## KNaO (space group P4/nmm)
HSE06 results
unit cell volume (6 atoms): 98.46 Å³

## In3BP4 (space group Amm2, orthorhombic)
GFN1-xTB (tight binding) results
unit cell volume (Z = 2): 363.8 Å³
volume per atom: 22.74 Å³

## UTa2C2 (space group P-3m1, trigonal)
r2SCAN results
unit cell volume: 70.80 Å³
number of atoms in the cell: 5

## Mg2TiAu3 (space group P4/mmm, tetragonal)
CHGNet 0.3.0 (machine-learned potential) results
unit cell volume (Z = 1): 106.9 Å³
volume per atom: 17.81 Å³